Simulation summary

1. C2Nb3S (R3m, #160): r2SCAN magnetic moment 0.00 μB per formula unit
2. Be8P16Si4Sn3V (I-4, #82): r2SCAN (remark: the magnetic order is undecided) magnetic moment 1.00 μB per formula unit
3. B2C3Ce3 (Cmmm, #65): r2SCAN+rVV10 magnetic moment 0.00 μB per formula unit
4. C14 Mn2Nb: PBE+D3 (remark: in its own antiferromagnetic order) magnetic moment 0.00 μB per formula unit
5. F3KPb (P213, #198): r2SCAN magnetic moment 0.00 μB per formula unit
6. OPtTh (P4/nmm, #129): HSE06 magnetic moment 0.00 μB per formula unit
7. ScV2SbO6 (R3): PBE+U magnetic moment 0.00 μB per formula unit
8. Pa2VS6 (C2/m): r2SCAN+rVV10 magnetic moment 0.00 μB per formula unit
9. CoH6K2Li (Fm-3m, #225): HSE06 magnetic moment 0.00 μB per formula unit
10. hexagonal FeGe (P6/mmm): PBEsol+SOC (remark: other calculations of this phase find no net moment) magnetic moment 1.27 μB per formula unit
11. Cl2HNa (R-3m, #166): r2SCAN+rVV10 magnetic moment 0.00 μB per formula unit
12. CuIrO3 (P2/m): r2SCAN magnetic moment 0.00 μB per formula unit
13. CaRuSb2Te6 (C2/m, #12): r2SCAN magnetic moment 0.00 μB per formula unit
14. B2BrK3O10Si3 (C2, #5): r2SCAN magnetic moment 0.00 μB per formula unit
15. Cu3Au-type MnPt3: WC magnetic moment 4.16 μB per formula unit
16. BiMgNi2 (P-4, #81): r2SCAN+rVV10 (remark: the magnetic order is undecided) magnetic moment 0.1 μB per formula unit
17. K2Y4Cu4Se9 (C2/m): r2SCAN+rVV10 magnetic moment 0.00 μB per formula unit
18. Ba2FeNbO6 (P4/mmm, #123): PBEsol (remark: not the ground state) magnetic moment 4.15 μB per formula unit
19. Ag3Ba4Si20 (Pm-3n, #223): MS2 magnetic moment 0.00 μB per formula unit
20. Co4GeSi (R-3m, #166): PBEsol (remark: another spin order may be lower) magnetic moment 1.26 μB per formula unit
21. CuSnO3 (R-3): LDA+U (remark: another spin order may be lower) magnetic moment 1.0 μB per formula unit
22. CuIrTi6 (Pmna, #53): r2SCAN (remark: the magnetic order is undecided) magnetic moment 1.14 μB per formula unit
23. GdO6Rb3Sc2 (P63/mcm, #193): r2SCAN (remark: the magnetic order is undecided) magnetic moment 7.00 μB per formula unit
24. Ni6Sn6V5 (Cm, #8): r2SCAN (remark: the magnetic order is undecided) magnetic moment 0.99 μB per formula unit